DFT results

When BaCa(SO4)2 (P-3m1) is calculated with HSE06, the calculated least direct gap is 7.19 eV and the calculated band gap with spin-orbit coupling is 7.20 eV.

When KH2PO2 (C2/c) is calculated with HSE06, the calculated least direct gap is 6.73 eV and the calculated band gap with spin-orbit coupling is 6.73 eV.